{"compound": "amorphous Ga2O3", "system": "H on O's site", "method": "DFT-HSE06", "remark": "this method failed its lab check; a learned potential made the glass; often metastable", "std. dev. of the +1/0 charge transition level (above VBM, over sites) [eV]": 0.07}